Task: estimate the r²SCAN result for MgPd4Au4 [#139].
Answer: unit-cell volume 290.8 Å³, number of atoms in the cell 18 and volume per atom 16.16 Å³

Q: What does HSEsol give for Ba5Nb4S15 [#194]?
A: The cell volume is 1129 Å³ and the number of formula units Z is 2.

Q: What does GGA-PBEsol give for La2PSb [#166]?
A: The unit-cell volume (hexagonal axes) is 359.0 Å³, the number of atoms in the cell is 12 and the volume per atom is 29.92 Å³.

Q: What does MACE-MPA-0 (machine-learned potential) give for MgAlSc8Cd2Zn4 [#10]?
A: The volume of the unit cell is 323.6 Å³ and the number of formula units Z is 1.

Task: estimate the r²SCAN result for Cu3VSSe3 [#160].
Answer: unit-cell volume (hexagonal axes, 24 atoms) 507.1 Å³

Q: What does r²SCAN give for Rh2MoO6 [#136]?
A: The unit-cell volume is 192.8 Å³ and the number of formula units Z is 2.

Task: estimate the r²SCAN result for EuZnF4 [#88].
Answer: unit-cell volume (Z = 4) 346.6 Å³

Task: estimate the r²SCAN result for Hf2Ta2C3N [P4/mmm].
Answer: cell volume V (8 atoms) 92.32 Å³ and volume per atom 11.54 Å³

Task: estimate the HSE12 result for K3ScCl6 [#148].
Answer: unit cell volume (hexagonal axes) 930.9 Å³ and number of atoms in the cell 30

Q: What does r²SCAN give for Rb5Pu2O8(O2)2 [#2]?
A: The conventional cell volume is 419.1 Å³, the number of atoms in the cell is 19 and the volume per atom is 22.06 Å³.

Task: estimate the GGA-PBEsol result for zinc-blende CdS.
Answer: volume of the unit cell (8 atoms) 198.4 Å³

Task: estimate the PBE+D3 result for β-Mg3As2 [P-3m1].
Answer: unit-cell volume (Z = 1) 104.3 Å³

Q: What does HSE06+D3 give for AlNS2Cl6 [Imm2]?
A: The unit cell volume (Z = 2) is 603.6 Å³.

Q: What does GGA-PBE give for α-quartz SiO2?
A: The unit cell volume is 120.7 Å³ and the number of formula units Z is 3.

Task: estimate the SevenNet-l3i5 (machine-learned potential) result for La3YO6 [#6].
Answer: conventional cell volume 159.8 Å³ and number of formula units Z 1

Q: What does r2SCAN+U give for Li12Fe3Ge(HPO4)4(PO4)4 [P-1]?
A: The unit-cell volume (Z = 1) is 580.8 Å³.

Task: estimate the r²SCAN result for TiTa2AlC2 [#194].
Answer: cell volume 154.9 Å³, number of atoms in the cell 12 and volume per atom 12.91 Å³

Q: What does r²SCAN give for Sr4In2N [I41/amd]?
A: The volume of the conventional unit cell (28 atoms) is 841.1 Å³.

Q: What does GGA-PBEsol give for Sc2CuC2 [#12]?
A: The unit cell volume is 265.6 Å³ and the number of formula units Z is 4.

Q: What does PET-OMat-S (machine-learned potential) give for Mn3FeCo4B4 [Amm2]?
A: The unit cell volume is 211.5 Å³ and the number of atoms in the cell is 24.

Q: What does GGA-PBEsol give for Ga6Al4As3NP6 [C2]?
A: The volume of the conventional unit cell is 789.2 Å³, the number of formula units Z is 2 and the volume per atom is 19.73 Å³.

Task: estimate the PET-MAD-S 1.6 (machine-learned potential) result for In6N3As2Sb [Cm].
Answer: unit-cell volume 528.7 Å³ and number of formula units Z 2

Task: estimate the MACE-MPA-0 (machine-learned potential) result for ZrGeSiO6 [#3].
Answer: unit-cell volume 168.0 Å³ and number of atoms in the cell 9

Q: What does r2SCAN+U+rVV10 give for MnH2F6 [#15]?
A: The unit cell volume is 382.7 Å³ and the number of formula units Z is 4.